Computed values

When Ga₄As₃P (space group P4̄3m) is calculated with SevenNet-l3i5 (machine-learned potential), the volume of the unit cell is 183.2 Å³ and the number of formula units Z is 1.
We ran SevenNet-l3i5 (machine-learned potential) on BaMnAu₂ (space group P4/mmm) and found that its volume of the unit cell (Z = 1) is 95.88 Å³.
When HfZrGeSe6 (space group P3m1) is calculated with PET-OMat-S (machine-learned potential), the volume of the unit cell (Z = 1) is 202.8 Å³.
When NiIrO₄ (space group Cmmm) is calculated with r2SCAN, the volume of the unit cell (12 atoms) is 121.8 Å³.